Calculated properties

PW91 gives hexagonal lead telluride (P63/mmc) a conventional cell volume (4 atoms) of 173.7 Å³.